Calculated properties

- O4 Pb3 (Pbam): HSE06 + SOC S (undoped, τ ∝ 1/DOS, 900 K) 364 uV/K
- In2 S1 (P31m): r2SCAN + SOC (remark: The undoped crystal's own electrons and holes change the coefficient by 10 μV/K or more up to 10²⁰ per cm³ at 300 K, up to 10²⁰ at 600 K and up to 10²¹ at 900 K, and the second set's often at heavier doping and lower temperature too. Those values hang on the overlap, and on giving electrons and holes the same relaxation time. r2SCAN can close a real gap. HSE06 gives these bands no gap) S (undoped, τ ∝ 1/DOS, 300 K) 27 uV/K, S (undoped, τ ∝ 1/DOS, 600 K) 29 uV/K, S (undoped, τ ∝ 1/DOS, 900 K) 29 uV/K
- Ba1 S3 Sn2 (P21/m): r2SCAN + SOC S (undoped, τ ∝ 1/DOS, 900 K) 69 uV/K
- chalcopyrite LiGaTe2 (I-42d): r2SCAN + SOC S (undoped, τ ∝ 1/DOS, 900 K) 786 uV/K
- wurtzite InN (P63mc): r2SCAN + SOC (remark: The undoped crystal's own electrons and holes change the coefficient by 10 μV/K or more up to 10¹⁹ per cm³ at 300 K, up to 10²⁰ at 600 K and up to 10²⁰ at 900 K, and the second set's often at heavier doping and lower temperature too. Those values, of which some even have their sign reversed, hang on the gap, and on giving electrons and holes the same relaxation time. r2SCAN usually makes a gap too narrow. HSE06 gives these bands a gap of 0.68 eV) S (undoped, τ ∝ 1/DOS, 300 K) -40 uV/K, S (undoped, τ ∝ 1/DOS, 600 K) -22 uV/K, S (undoped, τ ∝ 1/DOS, 900 K) -20 uV/K
- Ba2 La1 S5 Sn1 (Cmc21): r2SCAN + SOC (remark: The undoped crystal's own electrons and holes change the coefficient by 10 μV/K or more up to 10²¹ per cm³ at 300 K, up to 10²¹ at 600 K and up to 10²¹ at 900 K, and the second set's often at heavier doping and lower temperature too. Those values, of which some even have their sign reversed, hang on the overlap, and on giving electrons and holes the same relaxation time. r2SCAN can close a real gap. HSE06 gives these bands no gap) S (undoped, τ ∝ 1/DOS, 300 K) 5 uV/K, S (undoped, τ ∝ 1/DOS, 600 K) 8 uV/K, S (undoped, τ ∝ 1/DOS, 900 K) 12 uV/K
- stannite Ag2CdGeSe4: HSE06 + SOC S (undoped, τ ∝ 1/DOS, 600 K) -687 uV/K, S (undoped, τ ∝ 1/DOS, 900 K) -448 uV/K
- K1 Pt2 Se3 (R-3m): r2SCAN + SOC (remark: The undoped crystal's own electrons and holes change the coefficient by 10 μV/K or more up to 10¹⁹ per cm³ at 900 K, and the second set's often at heavier doping and lower temperature too. Those values, of which some even have their sign reversed, hang on the gap, and on giving electrons and holes the same relaxation time. r2SCAN usually makes a gap too narrow. HSE06 gives these bands a gap of 1.44 eV) S (undoped, τ ∝ 1/DOS, 600 K) -754 uV/K, S (undoped, τ ∝ 1/DOS, 900 K) -522 uV/K
- α-Na2S2 (P-62m): HSE06 + SOC S (undoped, τ ∝ 1/DOS, 900 K) -894 uV/K
- Au1 Ca2 N1 (Cmcm): HSE06 + SOC S (undoped, τ ∝ 1/DOS, 600 K) -20 uV/K, S (undoped, τ ∝ 1/DOS, 900 K) -15 uV/K
- Sn1 Te4 Y2 (C2/m): r2SCAN + SOC (remark: The undoped crystal's own electrons and holes change the coefficient by 10 μV/K or more up to 10¹⁸ per cm³ at 600 K and up to 10¹⁹ at 900 K, and the second set's often at heavier doping and lower temperature too. Those values, of which some even have their sign reversed, hang on the gap, and on giving electrons and holes the same relaxation time. r2SCAN usually makes a gap too narrow. HSE06 gives these bands a gap of 0.77 eV) S (undoped, τ ∝ 1/DOS, 300 K) -157 uV/K, S (undoped, τ ∝ 1/DOS, 600 K) -3 uV/K, S (undoped, τ ∝ 1/DOS, 900 K) 1 uV/K
- 2H-CuInO2: r2SCAN + SOC (remark: The undoped crystal's own electrons and holes change the coefficient by 10 μV/K or more up to 10¹⁹ per cm³ at 600 K and up to 10²⁰ at 900 K, and the second set's often at heavier doping and lower temperature too. Those values, of which some even have their sign reversed, hang on the gap, and on giving electrons and holes the same relaxation time. r2SCAN usually makes a gap too narrow. HSE06 gives these bands a gap of 1.68 eV) S (undoped, τ ∝ 1/DOS, 600 K) -522 uV/K, S (undoped, τ ∝ 1/DOS, 900 K) -350 uV/K
- BiScO4 (Cmmm): HSE06 + SOC S (undoped, τ ∝ 1/DOS, 900 K) -1016 uV/K
- In2Se3 (P-3m1): r2SCAN + SOC (remark: The undoped crystal's own electrons and holes change the coefficient by 10 μV/K or more up to 10¹⁸ per cm³ at 300 K, up to 10²⁰ at 600 K and up to 10²⁰ at 900 K, and the second set's often at heavier doping and lower temperature too. Those values, of which some even have their sign reversed, hang on the gap, and on giving electrons and holes the same relaxation time. r2SCAN usually makes a gap too narrow. HSE06 gives these bands a gap of 0.60 eV) S (undoped, τ ∝ 1/DOS, 300 K) -498 uV/K, S (undoped, τ ∝ 1/DOS, 600 K) -267 uV/K, S (undoped, τ ∝ 1/DOS, 900 K) -195 uV/K
- Sb2 Se3 (R-3c): r2SCAN + SOC (remark: The undoped crystal's own electrons and holes change the coefficient by 10 μV/K or more up to 10¹⁸ per cm³ at 300 K, up to 10¹⁹ at 600 K and up to 10²⁰ at 900 K, and the second set's often at heavier doping and lower temperature too. Those values, of which some even have their sign reversed, hang on the gap, and on giving electrons and holes the same relaxation time. r2SCAN usually makes a gap too narrow. HSE06 gives these bands a gap of 0.30 eV) S (undoped, τ ∝ 1/DOS, 300 K) 159 uV/K, S (undoped, τ ∝ 1/DOS, 600 K) 118 uV/K, S (undoped, τ ∝ 1/DOS, 900 K) 96 uV/K
- Mo1 N3 Y1 (Ama2): r2SCAN + SOC (remark: The undoped crystal's own electrons and holes change the coefficient by 10 μV/K or more up to 10¹⁸ per cm³ at 900 K, and the second set's often at heavier doping and lower temperature too. Those values hang on the gap, and on giving electrons and holes the same relaxation time. r2SCAN usually makes a gap too narrow. HSE06 gives these bands a gap of 1.98 eV) S (undoped, τ ∝ 1/DOS, 600 K) -808 uV/K, S (undoped, τ ∝ 1/DOS, 900 K) -586 uV/K